Calculated properties

PBEsol run on Zr-Ir-Fe-Co compound Zr3Ir6Fe2Co (space group C2/m) finished: cell volume V = 349.6 Å³, number of atoms in the cell = 24, volume per atom = 14.57 Å³
PBE run on molybdenum aluminum selenide Mo4AlSe8 (space group R3m) finished: volume of the conventional unit cell (hexagonal axes, 39 atoms) = 815.5 Å³
PBEsol run on Ta-Co compound Ta7Co6 (space group R-3m) finished: unit cell volume (hexagonal axes) = 542.7 Å³, number of atoms in the cell = 39
MACE-MPA-0 (machine-learned potential) run on gold bismuth tin oxide AuBiSn2O6 (space group Pmm2) finished: unit-cell volume (Z = 1) = 145.6 Å³
r2SCAN run on HgZn4S3Se2 (space group R3m) finished: volume of the unit cell (hexagonal axes) = 658.6 Å³, number of formula units Z = 3
WC run on lithium gallium aluminum oxide Li3Ga2AlO6 (space group C2/m) finished: volume of the conventional unit cell (Z = 2) = 210.3 Å³
HSE06+D3 run on Sb2S2Te (space group R-3m) finished: unit cell volume (hexagonal axes) = 405.8 Å³, number of atoms in the cell = 15
MACE-MPA-0 (machine-learned potential) run on magnesium hafnium oxide MgHfO3 (space group I4/mcm) finished: unit cell volume (Z = 4) = 248.4 Å³